Computed values

| Crystal | Space group | Method | Calculated bandgap [eV] |
|---|---|---|---|
| CoGeS | P21 | r²SCAN | 0.50 |